* Cs8Zn3BeTi4O16 (space group C2): DFT-r2SCAN rigidity modulus 24 GPa, E-modulus 64 GPa
* Fe2Co3Si (space group Cmmm): DFT-r2SCAN rigidity modulus 118 GPa, E-modulus 298 GPa, ν 0.26, crystal density 7.85 g cm⁻³, modulus of hydrostatic compression 208 GPa, universal anisotropy 0.49
* Hg2In4O2SeS4Cl2 (space group P1): r2SCAN+rVV10 rigidity modulus 12 GPa, E-modulus 33 GPa
* Sr2FeO4 (space group I4/mmm): DFT-r2SCAN rigidity modulus 71 GPa, E-modulus 179 GPa